Simulation summary

- InNi2Gd2(110) surface (Cmmm), outermost layer a half layer of In, subsurface Ni: DFT (r2SCAN) electron work function 3.78 eV
- Sc5Pd4Au (P4/mmm): DFT (r2SCAN) Fermi-level DOS projected onto Sc 3d orbitals (per eV per Sc atom) 0.75, Fermi-level DOS projected onto Pd 4d orbitals (per eV per Pd atom) 0.21, Fermi-level DOS projected onto Au 5d orbitals (per eV per Au atom) 0.096
- Ta4MoFe (P4/mmm): DFT (r2SCAN) shear modulus μ 85 GPa, elastic modulus 225 GPa
- TiCrNaO4 (Imma): r²SCAN+U shifted to the HSE06 gap static refractive index n(0) 2.05, clamped-ion dielectric permittivity ε(∞) 4.20, index of refraction at 589 nm 2.11, optical birefringence (λ → ∞) 0.055, Δn(589 nm) 0.061, Abbe number (ν_d) 23